First-principles data

sinoite (Si$_2$N$_2$O), point defect $\mathrm{V_{Si}}$
functional: HSE06 hybrid DFT
remark: a lower state of v_Si(+1) may be missing; v_Si can rearrange into a lower defect; shallow levels aren't counted
highest thermodynamically stable charge state: 1 e

Cs2N2S [C2/c]
functional: r2SCAN+rVV10
hole effective mass m$_h$* at 2° to the [101] axis: 2.3 m_0
hole effective mass m$_h$* at 2° to the [10−1] axis: 2.7 m_0
m*$_h$,b: 2.9 m_0

La$_2$Ni$_4$SnSb$_3$ [#115]
functional: r2SCAN meta-GGA
D(E$_F$) with spin-orbit interaction: 0.53 per eV per atom

Cs4ZnSb2 [R-3m], 121Sb Mössbauer spectrum
functional: r2SCAN+rVV10
δ$_{IS}$ (Sb, rel. to InSb): 0.64 mm/s
Sb quadrupole interaction eQV_zz: -4.53 mm/s
principal EFG component V$_{zz}$ at the Sb site: 10.3 ×10²¹ V/m²
EFG asymmetry parameter η at the Sb site: 0.00

Zn4Se3S [R3m]
functional: r2SCAN meta-GGA
centre wavenumber of the strongest Raman band: 116 cm-1
area percentage of the strongest Raman peak: 20
Raman efficiency of the strongest peak: 13 ×10⁻⁹ per cm per sr
total Raman scattering efficiency S: 67 ×10⁻⁹ per cm per sr
average electronic dielectric constant: 6.16

NaCeVF6 [P-31c]
functional: HSE06 hybrid DFT
magnitude of the largest V magnetic moment within atomic spheres: 2.26 Bohr magnetons
magnitude of the largest Ce magnetic moment within atomic spheres: 0.94 Bohr magnetons

Li$_4$Cu [#139]
functional: r2SCAN meta-GGA
lowest optical phonon frequency at Γ (imaginary shown as negative): 87.03 cm-1

CdZn5S4Te2 [R3]
functional: DFT (PBEsol)
remark: doubtful
mean electronic dielectric constant ε$_∞$: 7.082
long-wavelength refractive index n$_∞$ averaged over polarisation directions: 2.661